r2SCAN+D3(BJ) run on Au4H4SeS3 (Cm, #8), -2.4% (100) biaxial strain finished: longest distance from Au to its first shell of neighbours = 2.421 Å
r2SCAN meta-GGA run on Y4AuAsSe2 (P2/m, #10), -1.6% uniaxial deformation along [010] finished: longest distance from Au to its first shell of neighbours = 2.894 Å, mean transverse strain = 0.502 %